Simulation summary

compound & symmetry & system & method & remark & result \\
\hline
CrFe$_{2}$B$_{4}$ & Immm & - & DFT (r2SCAN) & - & intraband plasma frequency 2.86 eV; √⟨v_F²⟩ 2.92 ×10⁵ m/s; ρ$_{0λ}$ product 19.4 ×10⁻¹⁶ Ω m²; lowest plasma frequency ω$_{p}$ 2.26 eV; plasma frequency along the direction where it is highest 3.46 eV; electrical resistivity times electron mean free path (ρ·λ) for transport along the best axis 13.5 ×10⁻¹⁶ Ω m² \\
C$_{14}$H$_{10}$ & P2$_{1}$ & at 6 GPa & r2SCAN+D3(BJ) & - & longest C–neighbour distance in the first coordination sphere 1.439 Å; volumetric strain -20.37 % \\
GdTe2 & P4/nmm & - & HISS & doubtful & density of electronic states g(E) within roughly 0.2 eV on either side of the Fermi level 0.140 states/eV per atom \\
Pb$_{6}$Mg$_{4}$Se$_{4}$TeS$_{5}$ & Pm & - & PET-MAD-S 1.6 (machine-learned potential) & without LO-TO splitting & top zone-centre optical mode 311 cm-1 \\
Rb$_{2}$FeP$_{2}$O$_{6}$ & C2/m & - & r2SCAN+U & - & first-neighbor distance r(P–O) 1.53 Å; first-neighbor distance r(Fe–O) 2.08 Å; first-neighbor distance r(Rb–O) 2.89 Å \\
RuNb$_{2}$O$_{6}$ & P2$_{1}$2$_{1}$2$_{1}$ & - & DFT (r2SCAN) & - & net magnetic moment μ 0.0 Bohr magnetons per atom \\
C$_{16}$H$_{14}$ClNO$_{4}$ & P-1 & - & r2SCAN+rVV10 & - & zz component of the N electric-field-gradient tensor in its principal axis system -8.95 ×10²¹ V/m²; asymmetry parameter of the electric field gradient at N 0.20; magnitude of the N quadrupole coupling constant 4.43 MHz; highest pure quadrupole resonance frequency of nitrogen 3.54 MHz; zz component of the Cl electric-field-gradient tensor in its principal axis system 35.4 ×10²¹ V/m²; asymmetry parameter of the electric field gradient at Cl 0.27 \\
barium hexafluoroarsenate & P1 & - & GW (G0W0 from r2SCAN) & - & computed minimum direct band gap 11.10 eV; quasi-particle pole strength at the valence band top 0.81; QP weight at the CBM 0.87; bandgap calculated with spin–orbit coupling (SOC) 11.04 eV; computed lowest direct bandgap including spin-orbit interaction 11.10 eV \\
MgP4O11 & P21/c & - & DFT (r2SCAN) & - & first-neighbor distance r(P–O) 1.46 Å; first-neighbor distance r(Mg–O) 2.04 Å \\
Mn$_{3}$N & P-6m2 & (11-20) surface plane, 5.1 Å film & DFT (PBEsol) & doubtful & work function φ 4.1 eV \\
CrTa2O5N & Pc & - & r2SCAN+U & - & site-averaged Cr spin moment (incl. induced contributions) 3 μ_B \\
ordered InSe$_{0.5}$S$_{0.5}$ & P4/mmm & 1 + 1 superlattice & SG4 & - & computed band-gap energy 0.0 eV \\
Sr$_{2}$CoZnO$_{2}$Se$_{2}$ & Cm & neutral O$_{i}$, 32-atom cell & hybrid DFT (HSE06) & - & computed largest E$_{g}$ near the Fermi energy 2.878 eV; computed energy gap between occupied and unoccupied states 2.878 eV; net spin magnetic moment per cell 0.000 μ_B; maximum site-projected spin moment 2.442 μ_B \\
V$_{4}$Ga$_{2}$N & I4$_{1}$/amd & - & DFT (r2SCAN) & - & spontaneous magnetization 0.32 T; spin polarization of the density of states at the Fermi level -15 % \\
gadolinium chromite & Pnma & at 300 K & r2SCAN+U & - & lattice contribution to the thermal conductivity along a within one grain of size 100 nm 5.0 W/(m K); phonon thermal conductivity in the b direction inside one 100 nm grain 5.1 W/(m K); lattice thermal conductivity along the c axis within a single 100 nm grain 4.9 W/(m K) \\
Sc$_{4}$AuGa$_{3}$ & P4/mmm & - & DFT (r2SCAN) & - & reflectance (λ = 450 nm) 52 %; reflectance (λ = 550 nm) 56 %; reflectance (λ = 633 nm) 57 %; reflectance (λ = 650 nm) 58 % \\